When La₂Ni₃Ga [P6₃/mmc, No. 194] is calculated with r2SCAN meta-GGA, the interband part of Im ε(ω) at a photon energy of 3 eV is 13 and the interband part of Im ε(ω) at a photon energy of 5 eV is 4.7.
We ran r2SCAN meta-GGA on Ti2IrPtCu2In2 [P-4m2] and found that its interband part of Im ε(ω) at a photon energy of 0.5 eV is 8.2, its interband part of Im ε(ω) at a photon energy of 0.75 eV is 2.7, its interband part of Im ε(ω) at a photon energy of 1 eV is 14, its interband part of Im ε(ω) at a photon energy of 1.25 eV is 34, its interband part of Im ε(ω) at a photon energy of 1.5 eV is 30 and its interband part of Im ε(ω) at a photon energy of 2 eV is 22.